Calculated properties

With r²SCAN, we obtain for Hf3GeN (space group Cmcm) a ⟨q_Bader⟩(Hf) of 1.30 e, a ⟨q_Bader⟩(Ge) of -1.92 e and a ⟨q_Bader⟩(N) of -1.98 e.
With r²SCAN+rVV10, we obtain for RbKIn2I4 (space group P2/m) a ⟨q_Bader⟩(Rb) of 0.81 e, a ⟨q_Bader⟩(K) of 0.83 e, a ⟨q_Bader⟩(In) of 0.64 e and a ⟨q_Bader⟩(I) of -0.73 e.
Calculations on Ga2SbOCl7 (space group P21/m) with r²SCAN+rVV10 yield a ⟨q_Bader⟩(Ga) of 1.73 e, a ⟨q_Bader⟩(Sb) of 1.79 e, a ⟨q_Bader⟩(O) of -1.30 e and a ⟨q_Bader⟩(Cl) of -0.56 e.
Calculations on triclinic Y6AgGe2S14 (space group P1) with r²SCAN yield a ⟨q_Bader⟩(Ag) of 0.48 e, a ⟨q_Bader⟩(Y) of 2.05 e, a ⟨q_Bader⟩(Ge) of 1.44 e and a ⟨q_Bader⟩(S) of -1.12 e.